According to r2SCAN+rVV10, LiBaNdS₃ (space group #62) has a nearest neighbours (Li–S) of 2.39 Å, a nearest neighbours (Nd–S) of 2.82 Å and a nearest neighbours (Ba–S) of 3.18 Å. At the r2SCAN+rVV10 level, Cr₂TaSe₆ (space group #12) shows a nearest neighbours (Cr–Se) of 2.49 Å and a nearest neighbours (Ta–Se) of 2.55 Å. According to r²SCAN, CuSnSb (space group #216) has a nearest neighbours (Cu–Sb) of 2.82 Å and a nearest neighbours (Cu–Sn) of 2.82 Å. At the r2SCAN+rVV10 level, Ba₃MnPuS₆ (space group #167) shows a nearest neighbours (Mn–S) of 2.56 Å, a nearest neighbours (Pu–S) of 2.73 Å and a nearest neighbours (Ba–S) of 3.16 Å. According to r²SCAN, Ti₄RhIr (space group #12) has a nearest neighbours (Ti–Rh) of 2.67 Å and a nearest neighbours (Ti–Ir) of 2.68 Å. According to r2SCAN+U, Cs2VW3O12 (space group R-3m) has a nearest neighbours (W–O) of 1.87 Å, a nearest neighbours (V–O) of 1.91 Å and a nearest neighbours (Cs–O) of 3.21 Å. According to r²SCAN, YbPtSi (space group Pnma) has a nearest neighbours (Pt–Si) of 2.50 Å and a nearest neighbours (Yb–Pt) of 2.95 Å. At the r2SCAN+rVV10 level, Cs₂GeCl₆ (space group #225) shows a nearest neighbours (Ge–Cl) of 2.32 Å and a nearest neighbours (Cs–Cl) of 3.59 Å. At the r2SCAN+rVV10 level, CeYGeCl₂ (space group #156) shows a nearest neighbours (Y–Cl) of 2.84 Å, a nearest neighbours (Y–Ge) of 2.90 Å and a nearest neighbours (Ce–Cl) of 2.91 Å. According to r²SCAN, Ti3PdAl2 (space group Cmmm) has a nearest neighbours (Pd–Al) of 2.70 Å and a nearest neighbours (Ti–Ti) of 2.73 Å. At the r²SCAN level, Mg₄TiPd₅ (space group #123) shows a nearest neighbours (Mg–Pd) of 2.73 Å and a nearest neighbours (Ti–Pd) of 2.73 Å. At the r²SCAN level, Sr₂FeH₆ (space group #225) shows a nearest neighbours (Fe–H) of 1.61 Å and a nearest neighbours (Sr–H) of 2.63 Å. According to r²SCAN, La3Y (space group R-3m) has a nearest neighbours (La–Y) of 3.70 Å and a nearest neighbours (La–La) of 3.77 Å. According to r²SCAN, Sr₃Pd₂Al₃ (space group #62) has a nearest neighbours (Pd–Al) of 2.56 Å, a nearest neighbours (Sr–Al) of 3.13 Å and a nearest neighbours (Sr–Pd) of 3.16 Å. At the r²SCAN level, MnFeRu₄Ga₂ (space group #123) shows a nearest neighbours (Fe–Ru) of 2.58 Å, a nearest neighbours (Mn–Ru) of 2.58 Å and a nearest neighbours (Ru–Ga) of 2.58 Å. According to r2SCAN+U+rVV10, CsSrCo₂Br₈ (space group #2) has a nearest neighbours (Co–Br) of 2.39 Å, a nearest neighbours (Sr–Br) of 3.03 Å and a nearest neighbours (Cs–Br) of 3.72 Å. At the r²SCAN level, Na2Y2B2TeO10 (space group P21/c) shows a nearest neighbours (B–O) of 1.35 Å, a nearest neighbours (Te–O) of 1.90 Å, a nearest neighbours (Y–O) of 2.20 Å and a nearest neighbours (Na–O) of 2.31 Å. At the r²SCAN level, Mn₂FeCo (space group #216) shows a nearest neighbours (Mn–Co) of 2.54 Å, a nearest neighbours (Mn–Fe) of 2.54 Å and a nearest neighbours (Mn–Mn) of 2.54 Å. At the r²SCAN level, Mn₃Fe (space group #139) shows a nearest neighbours (Mn–Fe) of 2.61 Å and a nearest neighbours (Mn–Mn) of 2.63 Å. At the r²SCAN level, Sr₃O₂F (space group #63) shows a nearest neighbours (Sr–O) of 2.45 Å and a nearest neighbours (Sr–F) of 2.56 Å. At the r²SCAN level, Hf₄MnBi₂ (space group #140) shows a nearest neighbours (Mn–Mn) of 2.65 Å, a nearest neighbours (Hf–Mn) of 2.68 Å and a nearest neighbours (Hf–Bi) of 3.04 Å. At the r2SCAN+rVV10 level, In₃GaBr₆ (space group #36) shows a nearest neighbours (Ga–Br) of 2.32 Å and a nearest neighbours (In–Br) of 2.95 Å. At the r²SCAN level, Zr₂AlGe₃ (space group #38) shows a nearest neighbours (Ge–Ge) of 2.67 Å, a nearest neighbours (Al–Ge) of 2.69 Å and a nearest neighbours (Zr–Ge) of 2.75 Å. At the r2SCAN+rVV10 level, NaSr₃Sb₂H (space group #71) shows a nearest neighbours (Na–H) of 2.37 Å, a nearest neighbours (Sr–H) of 2.46 Å and a nearest neighbours (Sr–Sb) of 3.35 Å. At the r²SCAN level, WCo₃Al₂ (space group #123) shows a nearest neighbours (Co–Al) of 2.44 Å and a nearest neighbours (W–Co) of 2.61 Å. At the r²SCAN level, Y₃Mg₄Cu₂ (space group #12) shows a nearest neighbours (Mg–Cu) of 2.64 Å, a nearest neighbours (Y–Cu) of 2.80 Å and a nearest neighbours (Mg–Mg) of 2.95 Å. According to r2SCAN+U, TlHgCrF₆ (space group #149) has a nearest neighbours (Cr–F) of 1.92 Å, a nearest neighbours (Hg–F) of 2.32 Å and a nearest neighbours (Tl–F) of 2.78 Å. According to r²SCAN, Ag₆GeO₄(SO₄) (space group #141) has a nearest neighbours (S–O) of 1.49 Å, a nearest neighbours (Ge–O) of 1.76 Å and a nearest neighbours (Ag–O) of 2.17 Å. According to r²SCAN, BaAu5Sn2 (space group Immm) has a nearest neighbours (Au–Sn) of 2.69 Å and a nearest neighbours (Ba–Au) of 3.55 Å. According to r²SCAN, NiPd8Ga2 (space group C2/m) has a nearest neighbours (Pd–Ga) of 2.49 Å and a nearest neighbours (Ni–Pd) of 2.54 Å. According to r²SCAN, La₂PtSn (space group #38) has a nearest neighbours (Pt–Sn) of 2.98 Å and a nearest neighbours (La–Pt) of 3.06 Å. According to r2SCAN+rVV10, K₃BeZr₆Cl₁₅ (space group #15) has a nearest neighbours (Be–Zr) of 2.30 Å, a nearest neighbours (Zr–Cl) of 2.56 Å and a nearest neighbours (K–Cl) of 3.11 Å.